Computed values

1. β-zirconium: PET-OMat-S (machine-learned potential) volume of the unit cell (2 atoms) 45.58 Å³
2. tetragonal Au₃KGe (space group P4/nmm): r²SCAN volume of the unit cell 227.5 Å³, number of formula units Z 2
3. nickeline (nickel arsenide) (space group P6₃/mmc): r²SCAN volume of the unit cell 56.36 Å³, number of formula units Z 2
4. cubic tungsten diphosphide (space group Pa-3): GGA-PBE volume of the unit cell 208.8 Å³, number of atoms in the cell 12
5. rhombohedral NbTaC₂ (space group R-3m): GGA-PBEsol volume of the unit cell (hexagonal axes) 131.9 Å³, number of formula units Z 3, volume per atom 10.99 Å³
6. tetragonal BaCu₄TiO₁₇P₄ (space group P4/nmm): r²SCAN volume of the unit cell (54 atoms) 663.1 Å³
7. orthorhombic BiSc₄Te₃ (space group Pmm2): HSE volume of the unit cell 207.9 Å³, number of formula units Z 1
8. NbAs (space group I41md): PET-OMat-S (machine-learned potential) volume of the unit cell (Z = 4) 143.0 Å³, volume per atom 17.87 Å³
9. EuO (space group Fm-3m): HSE volume of the unit cell (Z = 4) 134.4 Å³
10. Sn2PtS6 (space group C2/m): rVV10 volume of the unit cell (18 atoms) 397.9 Å³, volume per atom 22.10 Å³
11. hexagonal Mn₅Si₃: revPBE volume of the unit cell (Z = 2) 201.8 Å³
12. monoclinic lead cobalt tungstate (space group C2/m): r²SCAN volume of the unit cell (20 atoms) 253.6 Å³
13. rhombohedral TiInK₂Cl₆ (space group R-3): vdW-DF volume of the unit cell (hexagonal axes, Z = 3) 914.9 Å³
14. rhombohedral ordered Ba₀.₅Sr₀.₅O (space group R-3m): rigid-ion Morse (force field) volume of the unit cell (hexagonal axes, 12 atoms) 225.6 Å³
15. orthorhombic SnIn₂MgN₄ (space group Pmm2): GGA-PBEsol volume of the unit cell 112.5 Å³, number of atoms in the cell 8
16. Ag7Ni3 (space group C2/m): EAM (force field) volume of the unit cell (Z = 2) 310.9 Å³, volume per atom 15.54 Å³
17. rhombohedral potassium tantalate (space group R-3): GGA-PBEsol volume of the unit cell (hexagonal axes) 452.2 Å³, number of atoms in the cell 30
18. hexagonal ScHf₂N (space group P6₃/mmc): PET-OMat-S (machine-learned potential) volume of the unit cell (8 atoms) 142.4 Å³, volume per atom 17.80 Å³
19. tetragonal aluminum tantalate (space group P-4m2): PBE+U volume of the unit cell 60.33 Å³, number of formula units Z 1
20. hexagonal tin monosulfide (space group P6₃mc): r²SCAN volume of the unit cell 123.1 Å³, number of formula units Z 2
21. orthorhombic RhIrW₂ (space group Pmm2): PET-OMat-S (machine-learned potential) volume of the unit cell 60.24 Å³, number of formula units Z 1
22. NaInO2 (space group I-42d): GGA-PBEsol volume of the unit cell (16 atoms) 250.3 Å³, volume per atom 15.64 Å³
23. rhombohedral TiHf₂C₂ (space group R-3m): r²SCAN volume of the unit cell (hexagonal axes, 15 atoms) 208.5 Å³, volume per atom 13.90 Å³
24. cubic BiCo₄Zr₄Sb₃ (space group P-43m): GGA-PBEsol volume of the unit cell (12 atoms) 222.1 Å³